Simulation summary

With r²SCAN+rVV10, we obtain for Ba3Ge2Bi3 [C2/m] an EFG V<sub>zz</sub> (Ge) of -8.15 ×10²¹ V/m², a Ge quadrupolar asymmetry parameter η<sub>Q</sub> of 0.84, an abs(C<sub>Q</sub>) for Ge of 38.6 MHz and a frequency of the uppermost Ge NQR line of 6.06 MHz.